Calculated properties

formula & symmetry & functional & remark & net moment m per formula unit [μ_B] \\
\hline
tetragonal PdPt$_5$Sn$_2$ & I4mm & r²SCAN & - & 0.00 \\
rhombohedral yttrium scandate & R$\bar{3}$ & r²SCAN & - & 0.00 \\
hexagonal ReSeTe & P$\bar{6}$m2 & PBE+D3(BJ) & - & 0.31 \\
In2AlAsSe3 & P1 & r²SCAN+rVV10 & - & 0.00 \\
orthorhombic YHfPt$_2$ & Pmmn & r²SCAN & - & 0.00 \\
rock-salt BaSe & Fm-3m & r²SCAN & - & 0.00 \\
cubic PdFe & Pm$\bar{3}$m & GGA-PBEsol & not the ground state & 3.42 \\
monoclinic Mg$_3$AgSb$_3$ & P2$_1$ & r²SCAN+rVV10 & - & 0.00 \\
CaAuSF & Cmme & r²SCAN & - & 0.00 \\
CoPt & Pm-3m & GGA-PBEsol & another spin order may be lower & 2.28 \\
trigonal Ba$_3$MgRh$_2$O$_9$ & P$\bar{3}$m1 & r²SCAN & - & 0.00 \\
cubic Hf$_3$Ti$_3$Os$_8$Sn$_2$ & Pm$\bar{3}$m & r²SCAN+rVV10 & - & 0.00 \\